First-principles data

U2ON (R-3m, rhombohedral) / r2SCAN / cell volume V (hexagonal axes, Z = 3) 175.3 Å³
Ti2Pt2InSb (I-42d, tetragonal) / PET-MAD-S 1.6+D3(BJ) (machine-learned potential) / cell volume V 467.4 Å³ / number of formula units Z 4 / volume per atom 19.48 Å³
YAlBr6 (R3) / r2SCAN / cell volume V (hexagonal axes) 781.0 Å³ / number of atoms in the cell 24
CdScPS (R3m, rhombohedral) / HSE06 / cell volume V (hexagonal axes, 12 atoms) 308.6 Å³ / volume per atom 25.72 Å³
WAu3 (Pmmn) / EAM (force field) / cell volume V (8 atoms) 140.1 Å³
GaAlNP (Cm, monoclinic) / PBEsol / cell volume V 239.5 Å³ / number of formula units Z 4
TlErS2 (R-3m) / PBE / cell volume V (hexagonal axes, 12 atoms) 312.7 Å³
In2AlN2As (Imm2, orthorhombic) / SevenNet-0 (machine-learned potential) / cell volume V 214.0 Å³ / number of formula units Z 2
TiCuAl4 (Amm2, orthorhombic) / LDA / cell volume V 172.8 Å³ / number of atoms in the cell 12 / volume per atom 14.40 Å³
CsRb3Fe2O4 (Amm2, orthorhombic) / HSE06 / cell volume V 495.3 Å³ / number of formula units Z 2
Ni7AuSn8 (P-3m1) / PBEsol / cell volume V 278.7 Å³ / number of formula units Z 1
CdCoSe2 (P-4m2, tetragonal) / rVV10 (remark: not the ground state) / cell volume V (4 atoms) 97.02 Å³
CsNi2As2 (I4/mmm, tetragonal) / r2SCAN+rVV10 / cell volume V (10 atoms) 223.0 Å³
ZrP2O6F2 (P-3m1, trigonal) / LDA / cell volume V 143.1 Å³ / number of formula units Z 1
SrPbF6 (Fm-3m) / r2SCAN / cell volume V 719.2 Å³ / number of atoms in the cell 32
Ca2MgNP (P4/mmm, tetragonal) / PBEsol / cell volume V 91.66 Å³ / number of atoms in the cell 5
HfZrSSe3 (P1, triclinic) / PET-OMat-S+D3(BJ) (machine-learned potential) / cell volume V 142.4 Å³ / number of formula units Z 1
AgCd3 (P-6m2, hexagonal) / r2SCAN / cell volume V 80.28 Å³ / number of atoms in the cell 4
Bi2Sr2CaCu2O8 (I4/mmm) / PBE+D3(BJ) / cell volume V 430.9 Å³ / number of formula units Z 2
BeZnSe2 (Pmc21, orthorhombic) / r2SCAN / cell volume V (Z = 2) 159.0 Å³
Li2GaScO4 (C2/m) / PBEsol / cell volume V (Z = 2) 151.3 Å³
Mo2N (P-31m) / MACE-MPA-0 (machine-learned potential) / cell volume V 111.6 Å³ / number of atoms in the cell 9
Ti3TaC (Pm-3m) / r2SCAN / cell volume V 74.92 Å³ / number of atoms in the cell 5
CaCdMg10 (P6/mmm, hexagonal) / PBE / cell volume V (12 atoms) 314.0 Å³ / volume per atom 26.16 Å³